Simulation summary

Q: What does DFT-r2SCAN give for tetragonal CoFeGa in I4mm, No. 107?
A: The unit cell volume is 72.84 Å³ and the number of formula units Z is 2.

Q: What does DFT-r2SCAN give for cubic NiPtV6 in Pm-3, No. 200?
A: The unit cell volume is 104.8 Å³ and the number of formula units Z is 1.